DFT results

formula & space group & system & theory & remark & result \\
\hline
BeSiN$_2$ & Pna2$_1$ & - & r2SCAN meta-GGA & - & cell volume per atom 8.5 Å³ per atom \\
Na$_2$As$_2$SeS$_3$ & P1 & - & r2SCAN meta-GGA & - & cell volume per atom 24.5 Å³ per atom \\
Bi$_2$GaSe$_4$Cl & C2/m & - & HSE06 hybrid DFT & - & calculated energy band gap 1.74 eV \\
tetragonal YOCl & - & - & optB86b-vdW & - & ρ 4.65 g/cm³; energy relative to competing phases -109 meV per atom \\
SbSCl & C2/m & - & an independent-particle absorption spectrum (r2SCAN+D4, shifted to HSE06's gap) & by direct transitions alone, 0.50 eV above the indirect gap & photon energy at α = 1 × 10⁴ cm⁻¹ 2.55 eV \\
AcB$_6$ (actinium boride) & Pm$\bar{3}$m & wavelength: 555, thickness: 10 & DFT (PBEsol) & - & absolute reflectance anisotropy between polarizations at 555 nm 0 points \\
GaScIn2N4 & R-3m & - & DFT (PBEsol) & - & ρ 7.255 g/cm³; average distance from each atom to its closest neighbor 2.228 Å; cell length a 3.198 Å; cell parameter along the c axis 31.05 Å; average distance from the Ga site to its 6 nearest neighbors 2.182 Å \\
Li-Mg-Cu compound LiMgCu & Pnma & - & r2SCAN meta-GGA & - & ρ 3.41 g/cm³; cohesive energy 2.42 eV per atom; total density of states (TDOS) at E$_F$ 0.333 per eV per atom \\
CoPdO$_2$ delafossite & - & - & r2SCAN+rVV10 & - & ρ 8.09 g/cm³; energy relative to competing phases -88 meV per atom; cohesive energy 4.90 eV per atom; total density of states (TDOS) at E$_F$ 0.12 per eV per atom \\
BaIn2Se4 & P4/nbm & - & r2SCAN meta-GGA & - & E$_{form}$ -1.25 eV per atom \\
BPS4 & I222 & - & r2SCAN+rVV10 & - & hole effective mass in the heaviest direction 4.472 m_0; energy separation to the next band at the valence band maximum 1.12 eV \\
beta-MgH$_2$ (211) surface & Pa$\bar{3}$ & - & r2SCAN meta-GGA & - & surface energy per unit area 0.59 J/m² \\
GaAlBP$_3$ & P3m1 & - & DFT (PBEsol) & without LO-TO splitting & highest Γ-point phonon frequency 706 1/cm \\
Ti-Ag-Ni-Al compound TiAgNiAl & P4mm & - & MACE-MPA-0 (machine-learned potential) & - & cell volume per atom 14.9 Å³ per atom \\
ordered Sc$_{0.5}$In$_{0.5}$N & R3m & +0.8% biaxial strain in the (0001) plane & MACE-MPA-0+D3(BJ) (machine-learned potential) & - & energy difference ΔE with respect to the unstrained lattice 1.431 meV per atom; half-trace of the in-plane stress tensor (compression negative) 1.886 GPa \\
Ge, doped with 10^20.1 cm⁻³ Ga, grown at 650 °C & - & - & VASP (PBEsol) & in holes, at the solubility limit & log₁₀ of the upper limit on doping in cm⁻³ 20.80 \\
rocksalt CaS & - & at 1 GPa & DFT (PBEsol) & - & direction-averaged optical dielectric constant 5.252; static refractive index n(0) averaged over directions 2.292; birefringence Δn (n$_e$ − n$_o$) 0.000 \\
ordered PBr$_{0.5}$Cl$_{3.5}$ & Cm & - & r2SCAN+rVV10 & - & ρ 2.20 g/cm³; energy relative to competing phases 53 meV per atom; cohesive energy 2.51 eV per atom \\
rhombohedral HgTiO$_3$ & R3c & - & r2SCAN meta-GGA & - & hydrostatic piezoelectric strain constant 26.4 pC/N; minimum principal strain per unit electric field along the polar axis 5.9 pC/N; maximum shear piezoelectric coefficient 117.8 pC/N; maximum thickness-shear electromechanical coupling coefficient k² 38.4 % \\
La$_5$MgPdSi$_3$ (lanthanum magnesium palladium silicide) & Imm2 & no spin & r2SCAN meta-GGA & - & ρ 5.60 g/cm³; cohesive energy 4.62 eV per atom; total density of states (TDOS) at E$_F$ 0.683 per eV per atom \\
Ta$_2$O$_3$(C$_2$O$_4$)$_2$ & Cmmm & - & r2SCAN+rVV10 & - & calculated energy band gap 2.59 eV \\
orthorhombic HgO & - & - & HSE06 hybrid DFT & - & calculated lowest direct bandgap 2.86 eV \\
KB5C & Ima2 & - & DFT (PBE) & - & ρ 2.47 g/cm³; energy relative to competing phases 23 meV per atom; cohesive energy 5.82 eV per atom \\
Lu$_2$IrO$_5$ (lutetium iridium oxide) & C2/m & - & r2SCAN meta-GGA & - & magnetization M 0.00 μ_B/atom \\
Ba$_2$ZnTeO$_6$ & Fm$\bar{3}$m & temperature: 300 & r2SCAN meta-GGA & - & lattice thermal conductivity along the most conductive direction at 300 K (BTE, r2SCAN) 4.41 W/m-K; directionally averaged lattice thermal conductivity κ$_l$ at 300 K for a monoisotopic composition (Peierls–Boltzmann equation, r2SCAN) 4.46 W/m-K; mean fractional phonon linewidth ⟨Γ/ω⟩ at T = 300 K from r²SCAN 2.2 %; four-phonon contribution to the total scattering rate of heat-carrying phonons at 300 K (BTE, r2SCAN) 14 %; phonon mean-free-path at a normalised accumulated thermal conductivity of 0.5 at 300 K (Peierls–Boltzmann equation, r²SCAN) 14.2 nm \\
tetragonal LaC2 & I4/mmm & +2.4% biaxial strain in the (001) plane, other dimensions held & PET-OMat-S (machine-learned potential) & - & energy difference ΔE with respect to the unstrained lattice 11.21 meV per atom; half-trace of the in-plane stress tensor (compression negative) 4.048 GPa \\
Ca$_5$LaC$_2$ (calcium lanthanum carbide) & P4/nmm & - & r2SCAN meta-GGA & - & energy relative to competing phases -12 meV per atom \\
Sb$_2$AlP$_3$ & I$\bar{4}$m2 & - & DFT (PBEsol) & - & electronic DOS in a window of about ±0.2 eV centered on the Fermi energy 0.259 states/eV per atom \\
BaPoO3 & P4/mbm & - & HSE06 hybrid DFT & - & E$_{form}$ -1.75 eV per atom \\
NiAs-type SnCu & - & -1% uniaxial strain along [0001] & PW91 & - & electronic DOS in a window of about ±0.2 eV centered on the Fermi energy 0.336 states/eV per atom; average electron speed at the Fermi level 11.81 10⁵ m/s; energy difference ΔE with respect to the unstrained lattice 0.930 meV per atom; uniaxial stress σ (positive in tension) -1.389 GPa \\
rutile GeO$_2$ & P4$_2$/mnm & -3.6% biaxial strain in the (001) plane, other dimensions held & DFT (PBEsol) & - & min. optical phonon freq. at Γ (imag. as negative) 102.5 1/cm \\
CsCl$_2$ (cesium chloride) & I4/mmm & - & r2SCAN meta-GGA & - & ρ 2.86 g/cm³; energy relative to competing phases 11 meV per atom; cohesive energy 2.66 eV per atom \\